Computed values

Q: What does a test of r2SCAN+rVV10's magnetic order (no splitting calculated) give for cesium hexafluororhenate(IV) (Cs₂ReF₆) (P-3m1)?
A: The HSE06-calculated average altermagnetic (AM) splitting of opposite-spin bands is 0.000 eV.

Task: estimate the a test of r2SCAN+U's magnetic order (no splitting calculated) result for LiCrGeO₄ (Cmcm).
Answer: HSE06-calculated average altermagnetic (AM) splitting of opposite-spin bands 0.000 eV

Q: What does a test of r2SCAN+rVV10's magnetic order (no splitting calculated) give for RbScCl3 (Imma)?
A: The HSE06-calculated average altermagnetic (AM) splitting of opposite-spin bands is 0.000 eV.

Q: What does a study of an altermagnet's splitting in HSE06 (with r2SCAN+U's k-mesh correction) give for iron(II) titanate (FeTiO₃) (Cc) (remark: from a coarse k-mesh)?
A: The HSE06-calculated average altermagnetic (AM) splitting of opposite-spin bands is 0.023 eV.

Q: What does a test of r2SCAN's magnetic order (no splitting calculated) give for CuVO₂ (P6₃/mmc)?
A: The HSE06-calculated average altermagnetic (AM) splitting of opposite-spin bands is 0.000 eV.

Q: What does a test of r2SCAN's magnetic order (no splitting calculated) give for chromium antimony triselenide (CrSbSe₃) (Pnma)?
A: The HSE06-calculated average altermagnetic (AM) splitting of opposite-spin bands is 0.000 eV.